Calculated properties

Formula; Symmetry; System; Theory; Phonon frequency at 50% of cumulative κ_lat (grain size 100 nm) [cm⁻¹]; Phonon frequency at 90% of cumulative κ_lat (grain size 100 nm) [cm⁻¹]
A-type Pm₂O₃; -; at 300 K; DFT-r2SCAN; 92; 345
Cr₃FeZn₂O₈; R-3m; at 300 K; r²SCAN+U; 110; 258
CrFeMgO₄; P4₁22; at 600 K; r²SCAN+U; 99; 200
RhFe₂Ba₃O₉; P6₃mc; at 300 K; r²SCAN+U; 63; 226
inverse spinel Ga₂MgO₄; Imma; at 600 K; DFT-r2SCAN; 110; 312
Sr3CoRuO6; C2/c; at 300 K; r²SCAN+U; 69; 184
Cr₂MnNa₂Se₆; C2/m; at 300 K; DFT-r2SCAN; 75; 163
MgSeO₄; Cmce; at 300 K; DFT-r2SCAN; 77; 303
CuBaO₂; Cmcm; at 600 K; DFT-r2SCAN; 68; 250
TmVO4; I41/amd; at 600 K; DFT-r2SCAN; 75; 331
GaInSr₂O₅; Cmc2₁; at 600 K; DFT-r2SCAN; 83; 213
Bi₂CaS₄; Pnma; at 300 K; r²SCAN+rVV10; 42; 134